Calculated properties

* YWO4 [C2]: r2SCAN+U S<sub>vib</sub>(50 K) 7.2 J/(mol K), S<sub>vib</sub>(100 K) 28.2 J/(mol K), S<sub>vib</sub>(200 K) 76.2 J/(mol K), S<sub>vib</sub>(298 K) 117.0 J/(mol K), S<sub>vib</sub>(600 K) 207.0 J/(mol K), S<sub>vib</sub>(1000 K) 279.6 J/(mol K)
* orthorhombic Ni<sub>5</sub>Pt<sub>7</sub> [Cmmm, #65]: r²SCAN distance to the convex hull 48 meV atom⁻¹, cohesive energy E<sub>c</sub> 5.33 eV per atom, density of states at the Fermi energy 0.98 per eV per atom, unenhanced Sommerfeld coefficient γ 27.6 mJ/(mol K²), calculated density 16.87 g cm⁻³, E<sub>form</sub> (SOC) -0.072 eV per atom